{"formula": "LiCrO2", "sg": "Fd-3m", "case": "temperature: 300, grain: 20", "xc": "Boltzmann equation in r2SCAN+U", "r2SCAN+U BTE mode-averaged phonon linewidth normalized by frequency at room temperature [%]": 1.64}
{"formula": "KNaNi2O4", "sg": "P1", "case": "temperature: 300", "xc": "Boltzmann equation in r2SCAN+U", "r2SCAN+U BTE mode-averaged phonon linewidth normalized by frequency at room temperature [%]": 3.10, "off-diagonal share of the phonon thermal conductivity at room temperature in an r2SCAN+U BTE calculation [%]": 31.00}